Calculated properties

[PET-MAD, by classical dynamics] Na2 S2 Zn1 (Ibam, no. 72), element: Na, temperature: 600, vacancies: 2: log10 of Na's ionic conductivity (or its upper limit) at 600 K with 2% of its sites empty, in dynamics under a universal potential = -0.77 S/cm, activation energy of Na's diffusion with 2% of its sites empty, in dynamics under a universal potential = 0.20 eV